orthorhombic BiSbSe3 [Pnma, #62], Bi self-interstitial, at the chemical potential limit most favorable to the defect; r2SCAN+rVV10 with HSE06 band edges (remark: further charges may be stable); formation energy with Fermi level at valence band top (charge +1) 0.98 eV
Cu2WO4 [P-1, #2], C at the O position, 2i, frac. coords. 0.13 0.66 0.6, growth conditions minimizing the defect's E_form; r2SCAN with HSE06 band edges; formation energy with Fermi level at valence band top (charge 0) 5.30 eV; formation energy with Fermi level at valence band top (charge -1) 6.24 eV; formation energy with Fermi level at valence band top (charge -2) 7.98 eV
Ag2BeSnS4 [I-4, #82], S vacancy, at the chemical potential limit most favorable to the defect; r2SCAN with HSE06 band edges; formation energy with Fermi level at valence band top (charge +2) 0.60 eV; formation energy with Fermi level at valence band top (charge +1) 1.47 eV; formation energy with Fermi level at valence band top (charge 0) 1.36 eV
Bi2WO6 [Pca21], Cl on O's site, site 4a at 0.07 0.14 0.61, in the growth that favours it most; r2SCAN with HSE06 band edges; formation energy with Fermi level at valence band top (charge +1) -1.06 eV
Ba4PtTi2O10 [Cmce, #64], O self-interstitial, at the chemical potential limit most favorable to the defect; r2SCAN with HSE06 band edges (remark: further charges may be stable); formation energy with Fermi level at valence band top (charge 0) 1.65 eV; formation energy with Fermi level at valence band top (charge -1) 4.01 eV; formation energy with Fermi level at valence band top (charge -2) 5.95 eV
CuAu-I ordered InGaAs2, In-on-Ga antisite, at the chemical potential limit most favorable to the defect; r2SCAN+rVV10 with HSE06 band edges; formation energy with Fermi level at valence band top (charge 0) -0.05 eV
sodalite-type Ca4Al6O13, La at the Ca position, at the chemical potential limit most favorable to the defect; r2SCAN with HSE06 band edges (remark: further charges may be stable); formation energy with Fermi level at valence band top (charge +1) -4.01 eV
Mg4TiN4 [P-1, #2], Mg-on-Ti antisite, at the chemical potential limit most favorable to the defect; r2SCAN with HSE06 band edges (remark: further charges may be stable); formation energy with Fermi level at valence band top (charge 0) 3.23 eV; formation energy with Fermi level at valence band top (charge -1) 4.12 eV; formation energy with Fermi level at valence band top (charge -2) 5.81 eV
CaWO4 [I41/a], interstitial W, in the growth that favours it most; r2SCAN with HSE06 band edges (remark: further charges may be stable); formation energy with Fermi level at valence band top (charge +4) -7.44 eV; formation energy with Fermi level at valence band top (charge +3) -5.35 eV; formation energy with Fermi level at valence band top (charge +2) -3.03 eV; formation energy with Fermi level at valence band top (charge 0) 4.31 eV
MgZn3O4 [Cm, #8], O vacancy, Wyckoff 2a (0.31, 0, 0.3), at the chemical potential limit that most favors the defect; r2SCAN with HSE06 band edges (remark: further charges may be stable); formation energy with Fermi level at valence band top (charge +2) -2.64 eV; formation energy with Fermi level at valence band top (charge +1) -0.71 eV; formation energy with Fermi level at valence band top (charge 0) 0.80 eV
BaSbO2F [Cmcm], F vacancy, in the growth that favours it most; r2SCAN with HSE06 band edges (remark: further charges may be stable); formation energy with Fermi level at valence band top (charge +1) -1.33 eV; formation energy with Fermi level at valence band top (charge 0) 1.55 eV
CaCuN [P4_2/mmc, #131], Ca self-interstitial, at the chemical potential limit most favorable to the defect; r2SCAN with HSE06 band edges (remark: further charges may be stable); formation energy with Fermi level at valence band top (charge +2) 1.75 eV; formation energy with Fermi level at valence band top (charge +1) 3.08 eV; formation energy with Fermi level at valence band top (charge 0) 4.45 eV
Ca5MgTe6 [C2/m, #12], Ca self-interstitial, at the chemical potential limit most favorable to the defect; r2SCAN+rVV10 with HSE06 band edges (remark: further charges may be stable); formation energy with Fermi level at valence band top (charge 0) 3.60 eV
CaGa2S4 [Fddd, #70], Ca vacancy, Wyckoff position 8b at (0.12, 0.12, 0.62), most favourable chemical potential limit for the defect; r2SCAN with HSE06 band edges (remark: further charges may be stable); formation energy with Fermi level at valence band top (charge +3) 1.20 eV; formation energy with Fermi level at valence band top (charge +2) 0.97 eV; formation energy with Fermi level at valence band top (charge +1) 2.12 eV; formation energy with Fermi level at valence band top (charge 0) 2.26 eV; formation energy with Fermi level at valence band top (charge -2) 4.31 eV
Ag3BO3 [R-3c, #167], O vacancy, in equilibrium with the competing phases the host would decompose into; r2SCAN with HSE06 band edges (remark: further charges may be stable); formation energy with Fermi level at valence band top (charge +2) 1.08 eV; formation energy with Fermi level at valence band top (charge +1) 2.16 eV; formation energy with Fermi level at valence band top (charge 0) 3.21 eV
WO(P2O7) [C2/m], interstitial Cu, in the growth that favours it most; r2SCAN+rVV10 with HSE06 band edges (remark: further charges may be stable); formation energy with Fermi level at valence band top (charge +2) -4.03 eV; formation energy with Fermi level at valence band top (charge +1) -2.33 eV; formation energy with Fermi level at valence band top (charge 0) 0.56 eV